{"compound": "Y6NiSe5", "space_group": "C2/m, monoclinic", "method": "r2SCAN meta-GGA", "total solar absorptance of an opaque surface [%]": 62, "visible transmittance T_vis at a film thickness of 10 nm [%]": 59, "hyperbolic spectral bandwidth Δ(ħω) [eV]": 0.00, "average interband ε₂ between 800 and 2500 nm": 19}